crystal & symmetry & theory & result \\
\hline
NiTi2O5 & Cmc21 & r2SCAN+U & conventional cell volume 362.6 Å³; number of atoms in the cell 32; volume per atom 11.33 Å³ \\
LaFeNi4 & P-6m2 & CHGNet 0.3.0 (machine-learned potential) & conventional cell volume (Z = 1) 87.22 Å³; volume per atom 14.54 Å³ \\
CoRuW2 & No. 123 & PET-OMat-S (machine-learned potential) & conventional cell volume 56.49 Å³; number of formula units Z 1 \\
Sn4AuSb3 & No. 31 & PET-MAD-S 1.6 (machine-learned potential) & conventional cell volume 565.8 Å³; number of formula units Z 2 \\
ScGe2BiSe5 & No. 160 & LDA & conventional cell volume (hexagonal axes, 27 atoms) 657.5 Å³ \\
MnBO4 & No. 82 & GGA-PBE & conventional cell volume 151.4 Å³; number of atoms in the cell 12 \\
AlAgP2Se5S & No. 1 & HSE06+D3 & conventional cell volume 234.5 Å³; number of formula units Z 1; volume per atom 23.45 Å³ \\
TlNpBr6 & R-3 & r2SCAN+rVV10 & conventional cell volume (hexagonal axes, 24 atoms) 854.6 Å³ \\